Calculated properties

When NaCuNiF6 (space group P42nm) is calculated with r2SCAN+U, the volume of the conventional unit cell (Z = 2) is 207.0 Å³ and the volume per atom is 11.50 Å³. When Zr4W (space group I4/m) is calculated with r2SCAN+rVV10, the volume of the conventional unit cell (10 atoms) is 213.8 Å³.